Calculations on SrEuI4 (P2/m) with r2SCAN+rVV10 yield a magnetic moment per atom of 1.17 μB per atom.
Calculations on CuBeAsO4 (I-4) with r2SCAN yield a volume per atom of 11.1 Å³/atom.
With v2-sregTM, we obtain for Mg3HgS3Se (Amm2) (on the lattice of Cd3HgS3Se) a CBM effective mass of 0.20 mₑ.
Calculations on the (001) surface of Cu2InSeS2 (Cc) (ending in half a plane of Cu over 2 S) with r2SCAN yield a workfunction of 5.43 eV.
With r2SCAN+rVV10, we obtain for fcc aluminum(111) grown on fcc platinum(111) a work of separation per unit area of 5.39 J m-2, a shortest interatomic distance across the interface of 2.53 Å and a work function of Al minus that of Pt of -1.77 eV.
Calculations on BiGaSbO6 (P-31c) with r2SCAN yield a compression modulus of 160 GPa.
Calculations on a substitutional chlorine impurity at the oxygen site in Bi(HSeO3)(SeO3) (Cc) (under growth conditions most conducive to the defect, on the 4a site at (0.24, 0.23, 0.13)) with r2SCAN+rVV10 with HSE06 band edges yield a formation energy with the Fermi level at midgap of 1.64 eV.
Calculations on a neutral ruthenium vacancy in NbRuB (Pmma) (2f site (0.25, 0.5, 0.8), under Ru-rich conditions) with r2SCAN yield a defect formation enthalpy ΔHf of 1.56 eV.
Calculations on NbPdAl (I4mm) with r2SCAN yield an E_f of -0.60 eV per atom.
Calculations on TbB2C2 (P4/mbm) with r2SCAN yield an interband imaginary permittivity ε″ at 3 eV of 4.6 and an interband imaginary permittivity ε″ at 5 eV of 4.7.
With r2SCAN, we obtain for Zr4AlC2Se (P-6m2) a CIE L* of 72, a colour parameter a* of -1, a b* (CIELAB color) of 6 and a chroma in the CIE L*a*b* colour space of 6.
Calculations on ScNi4Ge2 (P4_2/mnm) with r2SCAN yield a Sc 3d contribution to N(EF) in states per eV per Sc atom of 1.06, a Ni 3d contribution to N(EF) in states per eV per Ni atom of 0.93, a Ge 4s contribution to N(EF) in states per eV per Ge atom of 0.034 and a Ge 4p contribution to N(EF) in states per eV per Ge atom of 0.56.
With HSE06, we obtain for a substitutional ytterbium impurity at the scandium site in a-Sc40O60 (remark: this method missed its lab check; a learned potential made the glass; only 3 of 6 sites gave a value) a standard deviation of the site distribution of vertical levels for the +1 to 0 transition, referenced to the valence band top of 0.19 eV.
Calculations on NbMo15 (Pm-3m) with r2SCAN yield a C11 of 484 GPa, a C12 of 158 GPa and a C44 of 100 GPa.
With r2SCAN+rVV10, we obtain for a random alloy of WTe1.867S0.133 (P63/mmc) an E_f of -0.13 eV per atom.
With r2SCAN+rVV10 shifted to the HSE06 gap, we obtain for C12H11ClN2O8 (C2/c) a direct absorption edge (α = 1 μm⁻¹) of 4.81 eV, a calculated absorption edge offset above Eg of 0.08 eV, a direct absorption edge (α = 10 μm⁻¹) of 5.49 eV, an absorption coefficient at 589 nm from direct transitions of 0.00 per μm and a maximum theoretical PV efficiency for a 0.5-micrometer-thick absorber (direct absorption only) of 0.0 %.
Calculations on an interstitial nitrogen atom in WMo3 (Fm-3m) with r2SCAN yield a volume occupied by a single inserted N atom of 8.1 Å³ and a change in total cell magnetisation on addition of one nitrogen atom of 0.00 Bohr magnetons.
With HSE06, we obtain for Fr5AuBr4 (I4/mmm) a cell length a of 5.307 Å, a lattice parameter c of 37.53 Å, a calculated density of 5.126 g cm⁻³, an avg. NN distance rNN of 3.749 Å and a minimum interatomic distance of 3.747 Å.
Calculations on KNa2ZnF6 (P21/c) with r2SCAN yield a Zn 3d contribution to N(EF) in states per eV per Zn atom of 1.03 and a F 2p contribution to N(EF) in states per eV per F atom of 0.61.
With r2SCAN+rVV10, we obtain for CoHfS3 (P21/m) a maximum atomic magnetic moment μ_max of 2.18 Bohr magnetons, a spontaneous magnetization of 0.00 T and a lowest energy among non-FM spin configurations, referenced to FM of -131 meV per magnetic atom.
With r2SCAN, we obtain for CsNa2NbO4 (I-42m) a convex hull distance ΔE_hull of 44 meV atom⁻¹, a cohesion energy of 4.95 eV per atom and a calculated density of 3.89 g cm⁻³.
Calculations on C17H15N2O2 (Cc) with r2SCAN+rVV10 shifted to the HSE06 gap yield a calculated absorption edge offset above Eg of 1.18 eV, a direct absorption edge (α = 10 μm⁻¹) of 3.21 eV, an absorption coefficient at 589 nm from direct transitions of 0.00 per μm and a maximum theoretical PV efficiency for a 0.5-micrometer-thick absorber (direct absorption only) of 2.5 %.
With r2SCAN+rVV10, we obtain for amorphous 87.2HfO2·10.3MgO·2.6Al2O3 (remark: a learned potential made the glass) a mass density (ρ) of 8.935 g cm⁻³, a Young modulus of 156.811 GPa, a ⟨CN_cation⟩ of 6.284, a mean bond length ⟨d⟩ of 2.095 Å and an energy of formation ΔEf of -3.661 eV per atom.
Calculations on EuTi2Ir2 (I4/mmm) with PBEsol yield a lowest zone-center optical phonon frequency (negative if imaginary) of 87.23 cm⁻¹.
With TM, we obtain for Gd substituting for La (14-fold site) in La3Ir2 (R-3) (1 in 18) a density of states within about 0.4 eV of the Fermi energy of 0.793 states/eV per atom, an electron spin polarization in an energy window around EF of 0.81 %, a net spin magnetic moment per cell of 7.207 Bohr magnetons and a maximum spin magnetic moment on a single atom of 6.806 Bohr magnetons.
Calculations on Ge3Si (P-4m2) with r2SCAN yield an E_f of 0.01 eV per atom.
Calculations on Cd3Mn2Te5 (I-4m2) with r2SCAN+rVV10 yield a Vzz at the Mn nucleus of 0.85 ×10²¹ V/m², an EFG asymmetry parameter η at the Mn site of 0.02, a magnitude of the Mn quadrupole coupling constant of 6.75 MHz and a highest ν_NQR(Mn) of 2.02 MHz.
With r2SCAN, we obtain for NiPdSi (P-62m) a dimensionless electron–phonon coupling (EPC) strength λ of 0.23, a Σλ_ν/λ for the three lowest phonon branches (ν = 1–3) of 32 %, a superconducting transition temperature of 0.00 K, an anisotropic superconducting transition temperature of 0.00 K, a phonon-enhanced Sommerfeld coefficient of 2.0 mJ/(K² mol of formula units) and a total density of states at EF (spin up + spin down) of 0.23 per eV per atom.
With HSE06, we obtain for a substitutional iron impurity at the zirconium site in a-Zr33.33O66.67 (remark: this method missed its lab check; a learned potential made the glass; only 3 of 6 sites gave a value) a standard deviation of the site distribution of vertical levels for the -3 to -2 transition, referenced to the valence band top of 0.39 eV.
With r2SCAN with HSE06 band edges, we obtain for interstitial nitrogen in Sr5Ge2N6 (C2/c) (remark: further charges may be stable) a (+3/+2) thermodynamic transition level below the conduction band edge of 2.11 eV, a (+2/+1) thermodynamic transition level below the conduction band edge of 1.82 eV, a (+1/0) thermodynamic transition level above the valence band edge of 1.22 eV and a (+1/0) thermodynamic transition level below the conduction band edge of 1.29 eV.
Calculations on a complex of a silicon antisite on the hafnium site and a substitutional titanium impurity at the hafnium site in hafnon (hafnium silicate) with PBE0 (remark: the host may rearrange around Si_Hf–Ti_Hf(+2); the host may rearrange around Si_Hf(+2)) yield an Eb for (Si_Hf–Ti_Hf)^{+2} formed from Si_Hf^{+2} + Ti_Hf^{0} (energy cost of separating the pair) of 0.43 eV.
Calculations on NiPtSi2 (P2_1/m) (600 K) with r2SCAN (remark: metallic, and in good metals electrons carry most of the heat; by r2SCAN, their part is 34 W/(m K) at 300 K; the lattice part leaves out scattering by electrons, so may be too high) yield an a-axis phonon thermal conductivity κph of 2.2 W/m-K, a lattice thermal conductivity along [010] of 2.8 W/m-K and a phonon thermal conductivity parallel to c of 3.1 W/m-K.